Calculated properties

Q: What does r2SCAN give for Ca₂YTaN₄ (P2/m)?
A: The average Bader volume per Ca atom is 11.8 Å3, the average Bader volume per Y atom is 12.2 Å3, the average Bader volume per Ta atom is 10.6 Å3 and the average Bader volume per N atom is 15.1 Å3.